DFT results

Formula, Space group, Theory, Result
Au(111) on top of SrO(001), -, r²SCAN+rVV10, spacing 2.88 Å
RhPt9Al2, P4/mmm, r2SCAN, states at Fermi level with spin-orbit coupling 0.97 per eV per atom; cohesive energy with spin-orbit coupling 5.35 eV/atom
Cs3Li2CeBr8, P-3m1, HSE06, calculated band gap 4.1 eV
Sr2CoRh3, R-3m, r2SCAN, largest atomic moment 2.07 μB; magnetisation 0.00 T; size of the spin polarisation at Fermi level 0.00 %; lead of parallel spins over the best other order -9 meV per magnetic atom